First-principles data

Crystal; Space group; Theory; Width of hyperbolic range [eV]; Mean interband ε2 from 800 to 2500 nm
Zr2Pd2Cu2InAl; P-4m2, no. 115; r2SCAN; 0.00; 28
PdPt6Sn intermetallic; P4/mmm, no. 123; r2SCAN; 0.00; 51
Ca2PdPt3Ge4; P-4m2; r2SCAN; 0.00; 42
Mg4Rh3Ag intermetallic; R-3m, no. 166; r2SCAN; 0.00; 26
HfZr3As4 (hafnium zirconium arsenide); P3m1, no. 156; r2SCAN; 0.00; 36
Ba3Zn2In2 intermetallic; C2/m, no. 12; r2SCAN; 0.00; 31
Zr2VCo2 intermetallic; Immm, no. 71; r2SCAN; 0.00; 52
SrLaAu3 intermetallic; Cmcm, no. 63; r2SCAN; 0.00; 32